{"formula": "BeCd2Te3", "sg": "P61", "xc": "r2SCAN+rVV10", "volume of the unit cell (36 atoms) [Å³]": 1076}
{"formula": "Sc2CBr2", "sg": "P3m1", "xc": "r2SCAN+rVV10", "unit-cell volume (Z = 1) [Å³]": 99.35}
{"formula": "VTi6O12", "sg": "P1", "xc": "r2SCAN+U", "unit cell volume [Å³]": 194.0, "number of atoms in the cell": 19, "volume per atom [Å³]": 10.21}
{"formula": "KScPt2", "sg": "R-3m", "xc": "r²SCAN", "unit-cell volume (hexagonal axes) [Å³]": 312.6, "number of formula units Z": 3}
{"formula": "Ti3SO5", "sg": "P31m", "xc": "LDA+U", "conventional cell volume [Å³]": 123.8, "number of formula units Z": 1}
{"formula": "Zr2AsN", "sg": "P4/mmm", "xc": "r2SCAN+D3(BJ)-ATM", "unit cell volume [Å³]": 65.38, "number of atoms in the cell": 4, "volume per atom [Å³]": 16.35}
{"formula": "GaZr3Hf3Sb2", "sg": "P-62m", "xc": "r²SCAN", "unit cell volume [Å³]": 193.7, "number of atoms in the cell": 9, "volume per atom [Å³]": 21.52}
{"formula": "Tl2TeCl6", "sg": "Fm-3m", "xc": "r2SCAN+rVV10", "unit-cell volume [Å³]": 1001, "number of formula units Z": 4}
{"formula": "CuCr2O8H2", "sg": "P21/c", "xc": "r2SCAN+U+rVV10", "unit cell volume [Å³]": 306.8, "number of formula units Z": 2}
{"formula": "SnTiSi2O8", "sg": "P-4m2", "xc": "rigid-ion Morse (force field)", "volume of the conventional unit cell (12 atoms) [Å³]": 254.9}
{"formula": "Co10Ho4NaP10", "sg": "I4/m", "xc": "GGA-PBE", "cell volume (Z = 2) [Å³]": 685.0}
{"formula": "scheelite-type CaMoO4", "sg": "I41/a", "xc": "r2SCAN+rVV10", "unit cell volume [Å³]": 306.0, "number of formula units Z": 4}
{"formula": "RuNiAl4", "sg": "R-3m", "xc": "PET-OMat-S (machine-learned potential)", "cell volume (hexagonal axes) [Å³]": 289.4, "number of formula units Z": 3}
{"formula": "Tl3CsCl4", "sg": "P4/mmm", "xc": "r2SCAN+rVV10", "volume of the unit cell [Å³]": 231.0, "number of atoms in the cell": 8, "volume per atom [Å³]": 28.88}
{"formula": "RuLu3O7", "sg": "Amm2", "xc": "r²SCAN", "cell volume V [Å³]": 538.6, "number of atoms in the cell": 44}
{"formula": "SnSiO4", "sg": "Immm", "xc": "rigid-ion Morse (force field)", "unit cell volume [Å³]": 488.1, "number of atoms in the cell": 48, "volume per atom [Å³]": 10.17}
{"formula": "wurtzite BP", "sg": "P63mc", "xc": "DFT-LDA", "unit-cell volume [Å³]": 45.35, "number of atoms in the cell": 4}
{"formula": "InBeRbI4", "sg": "P21/m", "xc": "r2SCAN+rVV10", "unit cell volume [Å³]": 529.6, "number of formula units Z": 2, "volume per atom [Å³]": 37.83}
{"formula": "B2Al5As4Sb3", "sg": "R3m", "xc": "r²SCAN", "unit cell volume (hexagonal axes, Z = 3) [Å³]": 955.3}
{"formula": "Fe4ErBaO7", "sg": "C2", "xc": "r2SCAN+U", "unit cell volume (26 atoms) [Å³]": 354.4, "volume per atom [Å³]": 13.63}
{"formula": "TaSi7C8", "sg": "R3m", "xc": "GGA-PBE", "cell volume V (hexagonal axes, 48 atoms) [Å³]": 528.2, "volume per atom [Å³]": 11.01}
{"formula": "Zn5Mn4", "sg": "I4/mmm", "xc": "r²SCAN", "conventional cell volume (Z = 2) [Å³]": 253.6, "volume per atom [Å³]": 14.09}
{"formula": "La3BaTe4", "sg": "Cmmm", "xc": "GGA-PBEsol", "volume of the conventional unit cell (16 atoms) [Å³]": 549.6, "volume per atom [Å³]": 34.35}
{"formula": "AlScBa2O5", "sg": "P63/mmc", "xc": "HSE", "volume of the unit cell [Å³]": 567.4, "number of atoms in the cell": 36}
{"formula": "ZnMnIn2F6", "sg": "Fm-3m", "xc": "r²SCAN", "volume of the unit cell (Z = 4) [Å³]": 581.4}
{"formula": "Cr2Ti3HfSi4", "sg": "Amm2", "xc": "SevenNet-0 (machine-learned potential)", "cell volume (20 atoms) [Å³]": 295.1, "volume per atom [Å³]": 14.75}
{"formula": "Ni5CoTi2", "sg": "Pbam", "xc": "r²SCAN", "cell volume V (16 atoms) [Å³]": 181.8}
{"formula": "Ti2RhPtIn2", "sg": "P-6m2", "xc": "MS-PBEl", "unit cell volume [Å³]": 101.6, "number of formula units Z": 1}
{"formula": "CsRb3Cl3I", "sg": "Pm-3m", "xc": "GGA-PBE", "volume of the conventional unit cell (8 atoms) [Å³]": 348.9}
{"formula": "ZrS2 (zirconium(IV) sulfide)", "sg": "P-3m1", "xc": "r2SCAN+rVV10", "volume of the conventional unit cell (3 atoms) [Å³]": 68.45}
{"formula": "Zn3Hg2MgSe6", "sg": "P3m1", "xc": "optB88-vdW", "conventional cell volume [Å³]": 315.1, "number of formula units Z": 1}
{"formula": "Ni6GaO8", "sg": "Fm-3m", "xc": "r²SCAN", "conventional cell volume [Å³]": 565.8, "number of atoms in the cell": 60}